r²SCAN+rVV10 run on ordered InSb0.75P0.25 (space group #25) finished: unit cell volume = 257.1 Å³, number of atoms in the cell = 8
SevenNet-0 (machine-learned potential) run on RuIrGeSi (space group P4mm) (remark: doubtful: it relaxed to a cell whose proportions differ from the given one's by over 8%) finished: cell volume V = 57.60 Å³, number of atoms in the cell = 4, volume per atom = 14.40 Å³
r2SCAN meta-GGA run on ordered Ga0.6Al0.4 (space group #2) finished: unit cell volume (10 atoms) = 169.8 Å³
WC run on GaMnNi2 (space group #225) finished: volume of the conventional unit cell = 188.5 Å³, number of formula units Z = 4
r²SCAN+rVV10 run on MoO3 (space group #40) finished: volume of the unit cell = 198.1 Å³, number of formula units Z = 4
r²SCAN+rVV10 run on AgLuSe2 (space group #160) finished: unit cell volume (hexagonal axes) = 301.4 Å³, number of atoms in the cell = 12
DFT (PBE) run on Bi2Ag3SbS6 (space group #164) finished: volume of the conventional unit cell = 266.5 Å³, number of formula units Z = 1, volume per atom = 22.21 Å³
DFT (PBEsol) run on Fe2Sr3O5 (space group #71) finished: conventional cell volume (Z = 2) = 268.8 Å³, volume per atom = 13.44 Å³
r2SCAN meta-GGA run on Cu9Mn3Nd2P7 (space group #174) finished: volume of the conventional unit cell (21 atoms) = 304.7 Å³, volume per atom = 14.51 Å³
PET-MAD-S 1.6 (machine-learned potential) run on CdAl7Ir2Sr2 (space group #10) finished: cell volume (Z = 1) = 247.3 Å³
r2SCAN meta-GGA run on Sr2BaO3 (space group #71) finished: conventional cell volume = 222.5 Å³, number of atoms in the cell = 12
r2SCAN meta-GGA run on Zr4ZnCdS (space group P-1) finished: unit cell volume = 287.2 Å³, number of formula units Z = 2
CHGNet 0.3.0 (machine-learned potential) run on AlYBi2O6 (space group #123) finished: unit cell volume (10 atoms) = 137.4 Å³
DFT (PBEsol) run on PdNiSi (space group F-43m) finished: unit cell volume = 169.0 Å³, number of atoms in the cell = 12, volume per atom = 14.08 Å³
r2SCAN meta-GGA run on D03 AlCu3 finished: unit-cell volume = 193.4 Å³, number of atoms in the cell = 16
MACE-MPA-0 (machine-learned potential) run on FeCoB2 (space group I-4m2) finished: unit cell volume = 124.8 Å³, number of atoms in the cell = 16
r²SCAN+rVV10 run on Nb3Mo2 (space group P-3m1) finished: unit cell volume = 86.60 Å³, number of atoms in the cell = 5
HSE06 hybrid DFT run on Ni4Ti2ZrHfGe4 (space group #6) finished: volume of the conventional unit cell = 187.4 Å³, number of formula units Z = 1
DFT (PBE) run on ordered MgS0.5Te0.5 (space group #187) finished: cell volume V (4 atoms) = 89.02 Å³
BLYP run on Al2AgLiSe4 (space group #121) finished: unit-cell volume (Z = 2) = 414.7 Å³
r2SCAN meta-GGA run on Be2Os2SiP (space group #5) finished: unit cell volume (Z = 2) = 136.0 Å³
SOGGA run on In3AuAg12 (space group #123) finished: volume of the unit cell = 275.2 Å³, number of atoms in the cell = 16, volume per atom = 17.20 Å³
r2SCAN meta-GGA run on Ga3Pt2 (space group #164) finished: unit cell volume (Z = 1) = 81.82 Å³, volume per atom = 16.36 Å³
HSE06+D3 run on Sn2Na2Rb2Sb2BrCl (space group #164) finished: cell volume V = 313.8 Å³, number of formula units Z = 1